{"formula": "NiGa2Se4", "sg": "P-3m1", "xc": "r2SCAN+rVV10", "magnetic moment per atom [μB per atom]": 0.00}